Simulation summary

According to r²SCAN, orthorhombic TiAu₃ (Pmmn, #59) has a conventional cell volume (Z = 2) of 135.4 Å³ and a volume per atom of 16.93 Å³.

At the LDA level, half-Heusler lithium zinc phosphide shows a conventional cell volume of 176.3 Å³, a number of atoms in the cell of 12 and a volume per atom of 14.69 Å³.

According to AM05+U, cubic BeZn₃Se₄ (P-43m, #215) has a conventional cell volume of 164.0 Å³ and a number of formula units Z of 1.

According to r²SCAN, trigonal silicon carbide (P3m1, #156) has a conventional cell volume of 85.12 Å³, a number of atoms in the cell of 8 and a volume per atom of 10.64 Å³.

At the r²SCAN level, monoclinic KGaBr₃ (C2/m, #12) shows a conventional cell volume of 706.1 Å³ and a number of formula units Z of 4.

At the PET-MAD-S 1.6 (machine-learned potential) level, monoclinic RaSrSTe (Cm, #8) shows a conventional cell volume of 1173 Å³ and a number of atoms in the cell of 32.

At the HSE06 level, monoclinic K₃YLu₂Te₆ (C2/m, #12) shows a conventional cell volume (Z = 2) of 841.0 Å³.

According to PBEsol, hexagonal TaCuGe (P6₃/mmc, #194) has a conventional cell volume (Z = 2) of 86.60 Å³.

According to r²SCAN, orthorhombic MgRhP (Pnma, #62) has a conventional cell volume (12 atoms) of 176.9 Å³.

At the EAM (force field) level, L10 PdPt shows a conventional cell volume (2 atoms) of 29.49 Å³.

According to PET-OMAD-S (machine-learned potential), triclinic In₃Ga₃P₅As (P1, #1) has a conventional cell volume (12 atoms) of 276.8 Å³.

According to SevenNet-0 (machine-learned potential), trigonal ScInGaN₃ (P3m1, #156) has a conventional cell volume (Z = 1) of 69.27 Å³.

At the r²SCAN level, tetragonal magnesium orthosilicate (I4/mmm, #139) shows a conventional cell volume of 127.0 Å³, a number of atoms in the cell of 14 and a volume per atom of 9.071 Å³.

According to optB88-vdW, trigonal Ba₃HfZrTiO₉ (P3m1, #156) has a conventional cell volume of 214.2 Å³ and a number of atoms in the cell of 15.

According to PBE, tetragonal GaBAs₂ (P-4m2, #115) has a conventional cell volume (Z = 1) of 73.91 Å³.

According to HSE06+D3, monoclinic Mg₂CdSn₃O₆ (Cm, #8) has a conventional cell volume of 411.9 Å³ and a number of atoms in the cell of 24.

According to SCAN, Ta3CN2 (Pmm2) has a conventional cell volume (Z = 2) of 138.2 Å³ and a volume per atom of 11.51 Å³.

According to HSE06, hexagonal RbCuS (P6₃/mmc, #194) has a conventional cell volume of 142.6 Å³, a number of atoms in the cell of 6 and a volume per atom of 23.77 Å³.

At the r²SCAN level, hexagonal KZnP (P6₃/mmc, #194) shows a conventional cell volume (6 atoms) of 144.9 Å³ and a volume per atom of 24.15 Å³.

According to PBEsol, orthorhombic indium monoselenide (Pnnm, #58) (remark: doubtful: it relaxed to a cell whose proportions differ from the given one's by over 8%) has a conventional cell volume of 204.2 Å³ and a number of atoms in the cell of 8.

According to PBE, rhombohedral RuFe₃Sn₄ (R3, #146) has a conventional cell volume (hexagonal axes, Z = 3) of 403.5 Å³.

At the HSE03+SOC level, rhombohedral Pb₄HgS₃Se₂ (R3m, #160) shows a conventional cell volume (hexagonal axes) of 811.2 Å³, a number of atoms in the cell of 30 and a volume per atom of 27.04 Å³.

According to PET-OMAD-S (machine-learned potential), monoclinic InB₂N₃ (Cm, #8) has a conventional cell volume (Z = 2) of 127.8 Å³ and a volume per atom of 10.65 Å³.

At the PBEsol level, hexagonal YLuCu₂Si₂ (P-6m2, #187) shows a conventional cell volume (12 atoms) of 209.6 Å³.

According to PW91, tetragonal WSO₆ (P4mm, #99) has a conventional cell volume of 103.0 Å³ and a number of formula units Z of 1.

At the LDA level, rhombohedral SnGeTe₂ (R3m, #160) shows a conventional cell volume (hexagonal axes) of 355.4 Å³ and a number of formula units Z of 3.

According to PBEsol, orthorhombic lanthanum dititanate (Cmc2₁, #36) has a conventional cell volume (44 atoms) of 547.1 Å³.

According to r²SCAN, Zr3As (P42/n) has a conventional cell volume (Z = 8) of 664.6 Å³.

At the r²SCAN level, Ni12IrZn3 (P4/mmm) shows a conventional cell volume of 178.4 Å³ and a number of atoms in the cell of 16.

At the PBEsol level, Mg2HfAl (P4/mmm) shows a conventional cell volume of 77.16 Å³ and a number of formula units Z of 1.

At the LDA level, tetragonal SrPb₂Bi (P4/mmm, #123) shows a conventional cell volume of 117.8 Å³ and a number of atoms in the cell of 4.

At the HSE06 level, tetragonal aluminum telluride (I4₁md, #109) shows a conventional cell volume (20 atoms) of 717.1 Å³ and a volume per atom of 35.86 Å³.